Task: estimate the r²SCAN result for Ba<sub>2</sub>InRh (Amm2).
Answer: unscreened plasma frequency 2.41 eV, rms band velocity at the Fermi level 4.09 ×10⁵ m/s, ρ<sub>0λ</sub> product 37.3 ×10⁻¹⁶ Ω m², minimum unscreened plasma frequency 1.52 eV, maximum Drude plasma frequency 2.83 eV and resistivity × MFP along the best axis 27.5 ×10⁻¹⁶ Ω m²

Q: What does r²SCAN give for Fe<sub>4</sub>ZnZr<sub>5</sub> (P4/mmm)?
A: The unscreened plasma frequency is 2.97 eV, the rms band velocity at the Fermi level is 3.17 ×10⁵ m/s, the ρ<sub>0λ</sub> product is 19.0 ×10⁻¹⁶ Ω m², the minimum unscreened plasma frequency is 1.87 eV, the maximum Drude plasma frequency is 3.39 eV and the resistivity × MFP along the best axis is 14.7 ×10⁻¹⁶ Ω m².

Task: estimate the r2SCAN+rVV10 result for CuGaTiTe3 (P21/m).
Answer: unscreened plasma frequency 0.52 eV, rms band velocity at the Fermi level 1.66 ×10⁵ m/s, ρ<sub>0λ</sub> product 342 ×10⁻¹⁶ Ω m², minimum unscreened plasma frequency 0.27 eV, maximum Drude plasma frequency 0.74 eV and resistivity × MFP along the best axis 184 ×10⁻¹⁶ Ω m²

Q: What does r²SCAN give for Ga<sub>3</sub>GeLa<sub>2</sub> (P-6m2)?
A: The unscreened plasma frequency is 4.00 eV, the rms band velocity at the Fermi level is 5.96 ×10⁵ m/s, the ρ<sub>0λ</sub> product is 19.1 ×10⁻¹⁶ Ω m², the minimum unscreened plasma frequency is 3.20 eV, the maximum Drude plasma frequency is 4.35 eV and the resistivity × MFP along the best axis is 16.5 ×10⁻¹⁶ Ω m².

Q: What does r2SCAN+U give for Ni<sub>2</sub>O<sub>5</sub>Tl<sub>2</sub> (P4/mmm)?
A: The unscreened plasma frequency is 3.73 eV, the rms band velocity at the Fermi level is 4.81 ×10⁵ m/s, the ρ<sub>0λ</sub> product is 17.9 ×10⁻¹⁶ Ω m², the minimum unscreened plasma frequency is 0.98 eV, the maximum Drude plasma frequency is 4.51 eV and the resistivity × MFP along the best axis is 12.3 ×10⁻¹⁶ Ω m².

Task: estimate the r2SCAN+U result for SrAg2CrF8 (P2/m).
Answer: unscreened plasma frequency 0.38 eV, rms band velocity at the Fermi level 1.05 ×10⁵ m/s, ρ<sub>0λ</sub> product 393 ×10⁻¹⁶ Ω m², minimum unscreened plasma frequency 0.14 eV, maximum Drude plasma frequency 0.58 eV and resistivity × MFP along the best axis 183 ×10⁻¹⁶ Ω m²

Task: estimate the r²SCAN result for LaPt3Sb (I4mm).
Answer: unscreened plasma frequency 3.54 eV, rms band velocity at the Fermi level 4.44 ×10⁵ m/s, ρ<sub>0λ</sub> product 18.6 ×10⁻¹⁶ Ω m², minimum unscreened plasma frequency 3.47 eV, maximum Drude plasma frequency 3.69 eV and resistivity × MFP along the best axis 18.2 ×10⁻¹⁶ Ω m²

Q: What does r²SCAN give for Ba<sub>2</sub>Sn<sub>2</sub>Zn (C2/m)?
A: The unscreened plasma frequency is 1.60 eV, the rms band velocity at the Fermi level is 2.56 ×10⁵ m/s, the ρ<sub>0λ</sub> product is 58.9 ×10⁻¹⁶ Ω m², the minimum unscreened plasma frequency is 0.83 eV, the maximum Drude plasma frequency is 2.14 eV and the resistivity × MFP along the best axis is 38.5 ×10⁻¹⁶ Ω m².

Task: estimate the r²SCAN result for MnCoNiZn (F-43m).
Answer: unscreened plasma frequency 5.03 eV, rms band velocity at the Fermi level 4.47 ×10⁵ m/s, ρ<sub>0λ</sub> product 9.94 ×10⁻¹⁶ Ω m² and spin polarisation of the current 60 %

Q: What does r²SCAN give for Ni<sub>8</sub>Sn (I4/mmm)?
A: The unscreened plasma frequency is 5.11 eV, the rms band velocity at the Fermi level is 3.39 ×10⁵ m/s, the ρ<sub>0λ</sub> product is 8.11 ×10⁻¹⁶ Ω m², the minimum unscreened plasma frequency is 5.09 eV, the maximum Drude plasma frequency is 5.12 eV and the resistivity × MFP along the best axis is 7.66 ×10⁻¹⁶ Ω m².

Task: estimate the r²SCAN result for YCo2ZnGe2 (P-3m1).
Answer: unscreened plasma frequency 2.96 eV, rms band velocity at the Fermi level 3.15 ×10⁵ m/s, ρ<sub>0λ</sub> product 19.5 ×10⁻¹⁶ Ω m², minimum unscreened plasma frequency 2.04 eV, maximum Drude plasma frequency 3.32 eV and resistivity × MFP along the best axis 16.1 ×10⁻¹⁶ Ω m²

Task: estimate the r²SCAN result for CuGa<sub>2</sub>Sc<sub>2</sub> (P4/mbm).
Answer: unscreened plasma frequency 3.51 eV, rms band velocity at the Fermi level 3.85 ×10⁵ m/s, ρ<sub>0λ</sub> product 16.3 ×10⁻¹⁶ Ω m², minimum unscreened plasma frequency 3.37 eV, maximum Drude plasma frequency 3.79 eV and resistivity × MFP along the best axis 13.2 ×10⁻¹⁶ Ω m²

Task: estimate the r²SCAN result for AmO<sub>2</sub>Rb (P6<sub>3</sub>/mmc).
Answer: unscreened plasma frequency 0.30 eV, rms band velocity at the Fermi level 0.84 ×10⁵ m/s, ρ<sub>0λ</sub> product 497 ×10⁻¹⁶ Ω m², minimum unscreened plasma frequency 0.12 eV, maximum Drude plasma frequency 0.36 eV and resistivity × MFP along the best axis 360 ×10⁻¹⁶ Ω m²

Task: estimate the r²SCAN result for GaSc<sub>2</sub>Zn<sub>2</sub> (P4/mbm).
Answer: unscreened plasma frequency 3.99 eV, rms band velocity at the Fermi level 4.39 ×10⁵ m/s, ρ<sub>0λ</sub> product 14.5 ×10⁻¹⁶ Ω m², minimum unscreened plasma frequency 3.79 eV, maximum Drude plasma frequency 4.08 eV and resistivity × MFP along the best axis 13.2 ×10⁻¹⁶ Ω m²

Task: estimate the r²SCAN result for C<sub>3</sub>Ca<sub>4</sub>S (P1).
Answer: unscreened plasma frequency 0.26 eV, rms band velocity at the Fermi level 1.57 ×10⁵ m/s, minimum unscreened plasma frequency 0.13 eV, maximum Drude plasma frequency 0.39 eV and resistivity × MFP along the best axis 601 ×10⁻¹⁶ Ω m²

Task: estimate the r²SCAN result for MnNi<sub>2</sub>Pt (I-4m2).
Answer: unscreened plasma frequency 4.24 eV, rms band velocity at the Fermi level 2.73 ×10⁵ m/s, ρ<sub>0λ</sub> product 8.90 ×10⁻¹⁶ Ω m², minimum unscreened plasma frequency 3.45 eV, maximum Drude plasma frequency 4.59 eV and resistivity × MFP along the best axis 7.72 ×10⁻¹⁶ Ω m²

Task: estimate the r²SCAN result for Cr<sub>5</sub>Rh<sub>6</sub>Sb (C2/m).
Answer: unscreened plasma frequency 2.52 eV, rms band velocity at the Fermi level 2.18 ×10⁵ m/s, ρ<sub>0λ</sub> product 18.8 ×10⁻¹⁶ Ω m², minimum unscreened plasma frequency 2.24 eV, maximum Drude plasma frequency 2.84 eV and resistivity × MFP along the best axis 15.3 ×10⁻¹⁶ Ω m²

Q: What does r²SCAN give for CeNi<sub>3</sub> (P6<sub>3</sub>/mmc)?
A: The unscreened plasma frequency is 1.81 eV, the rms band velocity at the Fermi level is 1.46 ×10⁵ m/s, the ρ<sub>0λ</sub> product is 24.2 ×10⁻¹⁶ Ω m², the minimum unscreened plasma frequency is 1.60 eV, the maximum Drude plasma frequency is 2.17 eV and the resistivity × MFP along the best axis is 18.2 ×10⁻¹⁶ Ω m².

Task: estimate the r²SCAN result for O<sub>6</sub>PtSr<sub>2</sub>Zn (P2<sub>1</sub>/c).
Answer: unscreened plasma frequency 1.28 eV, rms band velocity at the Fermi level 1.46 ×10⁵ m/s, ρ<sub>0λ</sub> product 48.3 ×10⁻¹⁶ Ω m², minimum unscreened plasma frequency 1.20 eV, maximum Drude plasma frequency 1.37 eV and resistivity × MFP along the best axis 43.0 ×10⁻¹⁶ Ω m²

Task: estimate the r²SCAN result for In<sub>2</sub>Sn<sub>2</sub>Sr<sub>3</sub> (Immm).
Answer: unscreened plasma frequency 2.40 eV, rms band velocity at the Fermi level 5.31 ×10⁵ m/s, ρ<sub>0λ</sub> product 46.7 ×10⁻¹⁶ Ω m², minimum unscreened plasma frequency 1.07 eV, maximum Drude plasma frequency 2.93 eV and resistivity × MFP along the best axis 28.1 ×10⁻¹⁶ Ω m²

Task: estimate the r²SCAN result for CrNi<sub>9</sub>V<sub>2</sub> (P4/mmm).
Answer: unscreened plasma frequency 2.67 eV, rms band velocity at the Fermi level 2.54 ×10⁵ m/s, ρ<sub>0λ</sub> product 22.4 ×10⁻¹⁶ Ω m², minimum unscreened plasma frequency 2.09 eV, maximum Drude plasma frequency 2.91 eV and resistivity × MFP along the best axis 18.6 ×10⁻¹⁶ Ω m²

Task: estimate the r²SCAN result for FeGe<sub>3</sub>V<sub>12</sub> (Pmmm).
Answer: unscreened plasma frequency 2.41 eV, rms band velocity at the Fermi level 1.69 ×10⁵ m/s, ρ<sub>0λ</sub> product 16.0 ×10⁻¹⁶ Ω m², minimum unscreened plasma frequency 2.23 eV, maximum Drude plasma frequency 2.51 eV and resistivity × MFP along the best axis 14.9 ×10⁻¹⁶ Ω m²

Q: What does r²SCAN give for Ta4Ni9Cu3 (Pmm2)?
A: The unscreened plasma frequency is 3.52 eV, the rms band velocity at the Fermi level is 3.64 ×10⁵ m/s, the ρ<sub>0λ</sub> product is 15.4 ×10⁻¹⁶ Ω m², the minimum unscreened plasma frequency is 3.11 eV, the maximum Drude plasma frequency is 4.01 eV and the resistivity × MFP along the best axis is 13.0 ×10⁻¹⁶ Ω m².

Task: estimate the r²SCAN result for Ca4PdPt3 (P4/mmm).
Answer: unscreened plasma frequency 3.00 eV, rms band velocity at the Fermi level 5.76 ×10⁵ m/s, ρ<sub>0λ</sub> product 34.5 ×10⁻¹⁶ Ω m², minimum unscreened plasma frequency 2.64 eV, maximum Drude plasma frequency 3.16 eV and resistivity × MFP along the best axis 31.5 ×10⁻¹⁶ Ω m²